Simulation summary

HfNbTi<sub>2</sub>O<sub>8</sub> (C222) by PBEsol -> unit cell volume 297.3 Å³, number of formula units Z 2
SnCdSSe (Pmm2) by revPBE -> conventional cell volume (4 atoms) 134.2 Å³
ZnHgSe<sub>2</sub> (P3m1) by r2SCAN -> conventional cell volume 208.1 Å³, number of formula units Z 2, volume per atom 26.02 Å³
Zn<sub>3</sub>Be<sub>2</sub>S<sub>4</sub>Se (I-4m2) by SevenNet-l3i5+D3(BJ) (machine-learned potential) -> volume of the conventional unit cell 355.6 Å³, number of formula units Z 2
anorpiment (As<sub>2</sub>S<sub>3</sub>) by r2SCAN+rVV10 -> conventional cell volume (20 atoms) 493.8 Å³
Sr<sub>4</sub>Ag<sub>3</sub>AuP<sub>2</sub>Sb<sub>2</sub> (Imm2) by HSE06 -> unit cell volume 626.2 Å³, number of atoms in the cell 24
Lu<sub>4</sub>Mn<sub>5</sub>Fe<sub>3</sub> (P6<sub>3</sub>/mmc) by PBE -> unit cell volume (Z = 2) 365.5 Å³
Na<sub>2</sub>VIO<sub>7</sub> (P-1) by r2SCAN+U -> volume of the conventional unit cell 272.8 Å³, number of atoms in the cell 22
Mg<sub>2</sub>C (Fm-3m) by r2SCANh -> unit cell volume 158.3 Å³, number of formula units Z 4
Mo3Co2NiSi3 (P3m1) by PET-OMat-S (machine-learned potential) -> unit cell volume (9 atoms) 129.5 Å³
Mo3GaSi5 (Fmm2) by r2SCAN -> conventional cell volume (Z = 4) 491.4 Å³
InGeTe<sub>2</sub> (R-3m) by LDA -> volume of the conventional unit cell (hexagonal axes) 320.3 Å³, number of atoms in the cell 12
TaHfN<sub>2</sub> (Imm2) by PBE -> unit cell volume 91.56 Å³, number of atoms in the cell 8
Ni<sub>9</sub>ZnGa<sub>2</sub> (P4/mmm) by r2SCAN -> cell volume V (Z = 1) 132.8 Å³
Ru<sub>5</sub>InAl<sub>4</sub> (P4/mmm) by PBEsol -> volume of the unit cell 137.9 Å³, number of formula units Z 1, volume per atom 13.79 Å³
VCl<sub>3</sub> (C2/m) by rVV10 -> unit cell volume 359.2 Å³, number of formula units Z 4
Nb3MoC4 (R-3m) by r2SCAN -> volume of the unit cell (hexagonal axes, Z = 3) 264.2 Å³
CdAs<sub>2</sub>O<sub>6</sub> (P-31m) by MACE-MPA-0 (machine-learned potential) -> unit cell volume 105.2 Å³, number of atoms in the cell 9, volume per atom 11.69 Å³
CdIn<sub>4</sub>Sb<sub>4</sub>Se (R3m) by r2SCAN+rVV10 -> unit cell volume (hexagonal axes, Z = 3) 1006 Å³
Ta<sub>2</sub>Ru (I4/mmm) by PET-MAD-S 1.6 (machine-learned potential) -> volume of the conventional unit cell 98.92 Å³, number of formula units Z 2
Mg<sub>3</sub>N<sub>2</sub> (P-3m1) by PBEsol -> conventional cell volume (5 atoms) 57.50 Å³, volume per atom 11.50 Å³
Cu<sub>2</sub>NF (I4<sub>1</sub>/amd) by PBEsol -> cell volume (16 atoms) 163.9 Å³, volume per atom 10.24 Å³
PbCu<sub>16</sub>Al<sub>16</sub>Te<sub>15</sub>S<sub>16</sub> (P1) by B3LYP -> conventional cell volume (Z = 1) 1534 Å³, volume per atom 23.97 Å³
NbCu<sub>2</sub> (Immm) by HSE06 -> unit cell volume 83.50 Å³, number of formula units Z 2